MnSi2 (I4/mmm) / r²SCAN / cell volume (Z = 2): 69.28 Å³ / volume per atom: 11.55 Å³
MgS (F-43m) / vdW-DF3-opt2 / cell volume (8 atoms): 181.7 Å³
Cu2ZnSiTeSe3 (Cm) / r²SCAN+rVV10 / cell volume (16 atoms): 353.8 Å³ / volume per atom: 22.11 Å³
Nb5P6 (P63/mcm) / MACE-MPA-0 (machine-learned potential) / cell volume (Z = 2): 360.1 Å³
AgYOS (Pmm2) / SevenNet-0+D3(BJ) (machine-learned potential) / cell volume (4 atoms): 74.30 Å³
ordered InP0.4As0.6 (I-4m2) / r²SCAN / cell volume: 547.3 Å³ / number of atoms in the cell: 20
HfTe (I41md) / SCAN+rVV10 / cell volume: 182.1 Å³ / number of atoms in the cell: 8
Cd2WVN4 (P-6m2) / AM05 / cell volume (8 atoms): 87.38 Å³
RuCuAl (Fmmm) / PBEsol / cell volume: 317.8 Å³ / number of formula units Z: 8
HfTe3 (P21/m) / rVV10 / cell volume (8 atoms): 241.6 Å³
Ni4PdGa3 (P4/mmm) / PET-OMat-S (machine-learned potential) / cell volume (8 atoms): 100.0 Å³
HfW2S8 (P-3m1) / rev-vdW-DF2 / cell volume: 275.6 Å³ / number of formula units Z: 1
Ca2ZnP2 (Cmc21) / r²SCAN+rVV10 / cell volume (20 atoms): 433.6 Å³ / volume per atom: 21.68 Å³
AgPb3SiSe4Br3 (P63) / HSE06 / cell volume: 734.6 Å³ / number of atoms in the cell: 24
VCu3 (P4/mmm) / SevenNet-0 (machine-learned potential) / cell volume: 48.45 Å³ / number of formula units Z: 1 / volume per atom: 12.11 Å³
Sr2TiSnO6 (Fm-3m) / PBEsol / cell volume (40 atoms): 503.5 Å³